AlCTi2 MAX phase (space group P63/mmc, No. 194) by BEEF-vdW (remark: the same as without the splitting, since it is a metal in BEEF-vdW) → highest zone-center phonon frequency with LO-TO splitting 639 cm⁻¹